Formula; Space group; Case; Theory; Frequency below which heat is carried in 100 nm grains (50%) [cm-1]; Frequency below which heat is carried in 100 nm grains (90%) [cm-1]
Ti3GeO8; No. 21; T/K = 600; r²SCAN; 111; 295
NdPdBi; No. 216; T/K = 300; r2SCAN+rVV10; 63; 106